Computed values

We ran PET-OMat-S+D3(BJ) (machine-learned potential) on C<sub>8</sub>H<sub>12</sub>O<sub>4</sub> in P-1, no. 2 (at a pressure of 2 GPa) (remark: without LO-TO splitting) and found that its highest zone-center phonon frequency is 3486 cm⁻¹.

When CdZn4S2Te3 in R3m (+1.6% biaxial strain in the (10-10) plane) is calculated with DFT-HSE06 (remark: without LO-TO splitting), the highest zone-center phonon frequency is 313 cm⁻¹.

When SrBi(BO<sub>3</sub>)<sub>2</sub> in C2/c, no. 15 is calculated with DFT-r2SCAN (remark: has imaginary modes; without LO-TO splitting), the highest zone-center phonon frequency is 1288 cm⁻¹.

We ran DFT-r2SCAN on SrAl<sub>2</sub>O(BO<sub>3</sub>)<sub>2</sub> in P-6, no. 174 (remark: without LO-TO splitting) and found that its highest zone-center phonon frequency is 1290 cm⁻¹.

When Ga<sub>2</sub>Al<sub>2</sub>N<sub>3</sub>P in P3m1, no. 156 (biaxially strained by +1.6% in the (0001) plane) is calculated with PET-OMat-S (machine-learned potential) (remark: without LO-TO splitting), the highest zone-center phonon frequency is 704 cm⁻¹.

We ran DFT-r2SCAN on SrGa<sub>2</sub>(P<sub>2</sub>O<sub>7</sub>)<sub>2</sub> in P-1, no. 2 (remark: without LO-TO splitting) and found that its highest zone-center phonon frequency is 1242 cm⁻¹.

We ran DFT-r2SCAN on CuMgO2 in Cmme (remark: without LO-TO splitting) and found that its highest zone-center phonon frequency is 560 cm⁻¹.

When NaInPH in P6<sub>3</sub>mc, no. 186 is calculated with PET-MAD-S 1.6 (machine-learned potential) (remark: without LO-TO splitting), the highest zone-center phonon frequency is 1496 cm⁻¹.

We ran DFT-PBEsol on SrLa2PbO6 in R-3 (remark: without LO-TO splitting) and found that its highest zone-center phonon frequency is 544 cm⁻¹.

When YPtSb in F-43m, no. 216 is calculated with DFT-r2SCAN (remark: without LO-TO splitting), the highest zone-center phonon frequency is 184 cm⁻¹.

We ran DFT-r2SCAN on YBiO<sub>2</sub>S in P3m1, no. 156 (remark: without LO-TO splitting) and found that its highest zone-center phonon frequency is 440 cm⁻¹.

We ran r²SCAN+U on BiCoIrO<sub>6</sub> in P4<sub>2</sub>nm, no. 102 (remark: without LO-TO splitting) and found that its highest zone-center phonon frequency is 700 cm⁻¹.

When BSi<sub>2</sub>P in I-42d, no. 122 is calculated with PET-OMAD-S (machine-learned potential) (remark: without LO-TO splitting), the highest zone-center phonon frequency is 765 cm⁻¹.

When B33 NiTi (biaxially strained by -0.5% in the (001) plane) is calculated with DFT-r2SCAN (remark: without LO-TO splitting), the highest zone-center phonon frequency is 258 cm⁻¹.

When Mg2TeSe in I-42d is calculated with r²SCAN+rVV10 (remark: without LO-TO splitting), the highest zone-center phonon frequency is 308 cm⁻¹.

When Na<sub>2</sub>Cu<sub>2</sub>Si<sub>4</sub>O<sub>11</sub>·2H<sub>2</sub>O in P-1, no. 2 is calculated with DFT-r2SCAN (remark: has imaginary modes; without LO-TO splitting), the highest zone-center phonon frequency is 3818 cm⁻¹.